First-principles data

## AlBP2O8 (C2, #5)
r²SCAN results
total magnetization per formula unit: 0.00 μB

## Mn5CuGe2 (Amm2, #38)
GGA-PBEsol results
remark: another spin order may be lower
total spin moment per formula unit: 8.46 μB

## La3FeAl2O9 (Cmmm, #65)
r²SCAN results
remark: doubtful: the run may have ended in a false, metastable or unconverged electronic or spin state; another spin order may be lower
magnetic moment: 1.67 μB per formula unit

## GdC2 (C2/c, #15)
PBEsol+SOC results
remark: another spin order may be lower
total magnetization per formula unit: 6.82 μB

## Pu2RuOsB8 (Amm2)
r²SCAN results
remark: not the ground state
magnetic moment: 9.45 μB/formula unit

## FeCo3Zn2 (Cmmm, #65)
r²SCAN results
total spin moment: 0.00 μB per formula unit

## V36CrRh17C18 (P-6m2, #187)
r²SCAN results
total magnetic moment: 1.46 μB/formula unit

## YMnZn (P63/mmc)
r²SCAN results
net moment: 3.94 μB/formula unit

## BeTeCl2 (I-4m2, #119)
r²SCAN+rVV10 results
magnetic moment per formula unit: 0.00 μB

## FeSc3N (Pm-3m, #221)
WC results
remark: doubtful; another spin order may be lower
magnetic moment: 1.13 μB per formula unit

## Y5Ni2Br2 (I4/mcm)
r²SCAN results
magnetic moment per formula unit: 0.00 μB

## In2Te2S (Cc, #9)
r²SCAN+rVV10 results
magnetic moment: 0.00 μB/formula unit